Computed values

MgS (P3m1) | GGA-PBEsol | cell volume V (Z = 14) 631.8 Å³ | volume per atom 22.57 Å³
fluorite-type CoSi2 | rev-vdW-DF2 | cell volume V 153.4 Å³ | number of atoms in the cell 12
AlIn6P6Sb (R3m) | PBEsol0 | cell volume V (hexagonal axes, Z = 3) 1064 Å³ | volume per atom 25.33 Å³
Ni2FeSe4 (Fd-3m) | GGA-PBEsol | cell volume V 934.9 Å³ | number of formula units Z 8 | volume per atom 16.69 Å³
CrMnBaO6 (P-1) | r2SCAN+U | cell volume V 1036 Å³ | number of formula units Z 8 | volume per atom 14.39 Å³
Ta4CO (C2/m) | GGA-PBEsol | cell volume V 161.5 Å³ | number of formula units Z 2 | volume per atom 13.45 Å³
SnCaLi2Br6 (R3) | r2SCAN+rVV10 | cell volume V (hexagonal axes) 833.7 Å³ | number of atoms in the cell 30
ZrSc4Cd (P4/mmm) | GGA-PBEsol | cell volume V (6 atoms) 135.0 Å³
ZnTe (F-43m) | PBE+U | cell volume V (8 atoms) 233.8 Å³
Al3As2Sb (P3m1) | PET-MAD-S 1.6 (machine-learned potential) | cell volume V 150.3 Å³ | number of atoms in the cell 6
Sn5Mg9 (P6_3/m) | r²SCAN | cell volume V 668.6 Å³ | number of atoms in the cell 28
Bi4Zr4Ag3Zn (I4mm) | PET-OMat-S (machine-learned potential) | cell volume V (Z = 2) 570.5 Å³ | volume per atom 23.77 Å³
ZnAl4 (R-3m) | r²SCAN | cell volume V (hexagonal axes) 235.1 Å³ | number of formula units Z 3
AlGaBaO4 (P6_3) | r²SCAN | cell volume V 643.0 Å³ | number of atoms in the cell 42 | volume per atom 15.31 Å³
GaTlSb2O8 (Cmmm) | r²SCAN | cell volume V 286.8 Å³ | number of atoms in the cell 24
type-II clathrate Na3Si17 | LDA | cell volume V (Z = 8) 3107 Å³